First-principles data

- chalcopyrite-type BeSiP2: HSE06 with spin-orbit coupling DOS effective mass of electrons in the n region 0.83 m0, calculated minimum direct gap minus fundamental gap 0.00 eV